r²SCAN gives triclinic RbNa<sub>5</sub>Be<sub>8</sub>O<sub>11</sub> (space group No. 2) a Be–O nearest-neighbor distance of 1.53 angstrom, a Na–O nearest-neighbor distance of 2.28 angstrom and a Rb–O nearest-neighbor distance of 2.77 angstrom.

r²SCAN predicts that tetragonal Sc<sub>3</sub>Ag<sub>4</sub> (space group No. 139) has a number of electrons outside the atoms per formula unit of 0.10.

r2SCAN+U gives monoclinic manganese orthoarsenate (Mn<sub>3</sub>(AsO<sub>4</sub>)<sub>2</sub>) (space group No. 14) a 3d orbital population per Mn atom (occupied states) of 5.1, an occupied Mn 3d band centre relative to the VBM of -2.64 eV, a 4s orbital population per As atom (occupied states) of 0.5, an occupied As 4s band centre relative to the VBM of -9.83 eV, a 4p orbital population per As atom (occupied states) of 1.2 and an occupied As 4p band centre relative to the VBM of -6.22 eV.

r2SCAN+rVV10 gives tetragonal Cs<sub>2</sub>Yb<sub>2</sub>AsP (space group No. 99) an electric field gradient (EFG) V<sub>zz</sub> at arsenic nuclei of 3.53 ×10²¹ V/m², an arsenic electric field gradient (EFG) asymmetry parameter of 0.00, an As quadrupolar coupling magnitude of 26.6 MHz, a highest pure quadrupole resonance frequency of arsenic of 13.3 MHz, an electric field gradient (EFG) V<sub>zz</sub> at phosphorus nuclei of 1.46 ×10²¹ V/m² and a phosphorus electric field gradient (EFG) asymmetry parameter of 0.00.

r2SCAN+D3(BJ) predicts that C<sub>S</sub> in CdI2-type silicon(IV) sulfide (space group No. 164) (substitution level 1/48) has a substitutional energy of 4.48 eV.

r²SCAN predicts that neutral V<sub>Ti</sub> (15-fold site) in orthorhombic Ti<sub>3</sub>Ni<sub>2</sub>Si<sub>3</sub> (space group No. 63) (48 atoms/cell) has a maximum host-atom displacement Δr<sub>max</sub> of 0.204 angstrom.

r2SCAN+rVV10 gives tetragonal Y<sub>2</sub>Fe (space group No. 139) a 4d orbital population per Y atom (occupied states) of 2.2, an occupied Y 4d band centre relative to E<sub>F</sub> of -1.33 eV, a 3d orbital population per Fe atom (occupied states) of 6.7 and an occupied Fe 3d band centre relative to E<sub>F</sub> of -2.26 eV.

r2SCAN+rVV10 predicts that monoclinic BaZrBr<sub>6</sub> (space group No. 12) has a calculated E<sub>g</sub> (direct) of 3.00 eV.

r2SCAN+rVV10 predicts that rhombohedral CaLaSeS (space group No. 160) has a single-crystal elastic constant C11 of 118 GPa, a single-crystal elastic constant C12 of 34.6 GPa, a single-crystal elastic constant C13 of 51.3 GPa, a single-crystal elastic constant C33 of 103 GPa, a single-crystal elastic constant C44 of 56.6 GPa and a single-crystal elastic constant C14 of 21.3 GPa.

r²SCAN gives KC4N3 (space group P-1) a B/G of 2.32, a longitudinal sound velocity of 3.42 km s⁻¹, a S-wave velocity V<sub>S</sub> of 1.79 km s⁻¹, a v<sub>m</sub> of 2.00 km s⁻¹, a θ<sub>D</sub> of 228 K and a κ<sub>L</sub>,min of 0.57 W/(m·K).

r²SCAN gives orthorhombic Ba<sub>4</sub>Ga<sub>3</sub>Si (space group No. 25) a 3p orbital population per Si atom (occupied states) of 3.7 and an occupied Si 3p band centre relative to E<sub>F</sub> of -1.60 eV.

r²SCAN predicts that orthorhombic Nb<sub>2</sub>MoBC<sub>2</sub> (space group No. 63) has a ρ<sub>calc</sub> of 7.98 g/cm3, an E<sub>hull</sub> (compound itself excluded from the hull) of -11 meV per atom, a cohesion energy of 7.30 eV atom⁻¹ and a density of states at the Fermi level of 0.30 per eV per atom.

vdW-DF-C09 gives a 2D sheet of rhombohedral Bi<sub>2</sub>PoSe<sub>2</sub> (space group No. 160) (1 monolayer) an energy of cleavage of 0.54 J/m2.

r²SCAN predicts that hexagonal HfZn<sub>5</sub> (space group No. 189) has a N_5d(E<sub>F</sub>) of Hf in states/(eV·Hf atom) of 1.33 and a N_3d(E<sub>F</sub>) of Zn in states/(eV·Zn atom) of 0.010.

r²SCAN predicts that Y3Zn7Ga4 (space group C2/m) has a R(450 nm) of 57 %, a R(550 nm) of 58 %, a R(633 nm) of 61 % and a R(650 nm) of 61 %.

vdW-DF-cx gives cubic cerium(III) nitride (CeN) (space group No. 225) a unit cell dimension a of 5.004 angstrom. In experiments on it, a = 5.021 Å (B1).

r²SCAN gives Fr2RbPbF6 (space group Fm-3m) a Pb–F nearest-neighbor distance of 2.24 angstrom, a Rb–F nearest-neighbor distance of 2.66 angstrom and a Fr–F nearest-neighbor distance of 3.47 angstrom.

r²SCAN predicts that orthorhombic strontium metaplumbate (space group No. 62) has a Fröhlich coupling constant α for electrons of 1.68, a polaronic binding energy of a conduction electron of 84 meV, a conduction-band polaron mass of 0.80 m_0 and an averaged LO-phonon energy E<sub>LO</sub> of 49 meV.

r2SCAN with HSE06 band edges gives N on O's site in RbYO2 (space group R-3m) a number of unpaired electrons in the +2 charge state of 1, a number of unpaired electrons in the +1 charge state of 2, a number of unpaired electrons in the 0 charge state of 1 and a number of unpaired electrons in the -1 charge state of 0.00.

r²SCAN predicts that tetragonal Ba<sub>2</sub>RhAu<sub>3</sub>In<sub>4</sub> (space group No. 115) has an electric field gradient (EFG) V<sub>zz</sub> at barium nuclei of 0.82 ×10²¹ V/m², a Ba quadrupolar coupling magnitude of 4.67 MHz, a highest pure quadrupole resonance frequency of barium of 2.34 MHz, an electric field gradient (EFG) V<sub>zz</sub> at rhodium nuclei of 2.42 ×10²¹ V/m² and a rhodium electric field gradient (EFG) asymmetry parameter of 0.00.

r2SCAN with HSE06 band edges gives P<sub>i</sub> in wurtzite zinc monoxide (remark: further charges may be stable) a zero-phonon line energy E<sub>ZPL</sub> for capture of a hole by the defect with charge +1 of 1.95 eV, a relaxation energy for hole capture in charge state +1 of 0.79 eV, an average phonon energy ⟨ħω⟩ for hole trapping at a defect of charge +1 of 63 meV, a S (Huang–Rhys, lower bound) for h⁺ capture at q = +1 of 12.6, a classical barrier for nonradiative hole capture in charge state +1 of 0.42 eV and a luminescence peak if a centre of charge +1 captures a hole radiatively of 1.16 eV.

r2SCAN with spin–orbit coupling predicts that monoclinic zirconium pentatelluride (ZrTe<sub>5</sub>) (space group No. 8) (remark: The undoped crystal's own electrons and holes change the coefficient by 10 μV/K or more up to 10¹⁸ per cm³ at 300 K, up to 10¹⁹ at 600 K and up to 10²⁰ at 900 K, and the second set's often at heavier doping and lower temperature too. Those values hang on the gap, and on giving electrons and holes the same relaxation time. r2SCAN usually makes a gap too narrow. HSE06 gives these bands a gap of 0.29 eV) has an intrinsic carrier density at 300 K of 1.7e+17 cm^-3, an intrinsic carrier density at 600 K of 5.3e+18 cm^-3 and an intrinsic carrier density at 900 K of 2.5e+19 cm^-3.

r2SCAN+rVV10 gives P-4m2 CdZnTe<sub>2</sub>(100) [zincblende (110)] with an Im-3m Ta(110) overlayer a shortest distance across the interface of 2.64 angstrom and a potential step due to the interface dipole of 1.16 eV.

r²SCAN gives triclinic Zr<sub>2</sub>ON<sub>2</sub> (space group No. 1) a first-order pressure coefficient of the electronic gap of -3.8 meV/GPa, a calculated slope of E<sub>g</sub> versus the natural logarithm of volume of 0.81 eV, a calculated dE_g^dir/d ln V of 0.32 eV and a K of 212 GPa.